Calculated properties

Co1 La4 O8 in Cmmm by r2SCAN+U => shortest Co–O distance 1.82 angstrom, shortest La–O distance 2.27 angstrom
Br4 Ca3 Cl4 Sr1 in Cm by SevenNet-l3i5 (machine-learned potential) => average volume per atom 30.6 Å^3/atom
AgAu5In4Sb4 in P-1, at 3 GPa by DFT-r2SCAN => distance from indium to the furthest atom in its first coordination sphere 2.887 angstrom, relative volume change -3.782 %
Tl3MnCl5 in I4/mcm by r2SCAN+U+rVV10 => absolute value of the spin moment μ<sub>S</sub> at the Mn site (SOC included) 4.31 μ_B